DFT results

r2SCAN+U predicts that UCrAlO6 in P-31c, No. 163 has a distance between the nearest aluminum and oxygen atoms of 1.90 Å, a distance between the nearest chromium and oxygen atoms of 1.97 Å and a distance between the nearest uranium and oxygen atoms of 2.11 Å.